| formula | theory | m_e* [m0] |
|---|---|---|
| chalcopyrite LiGaSe2 | GGA-PBEsol | 0.23 |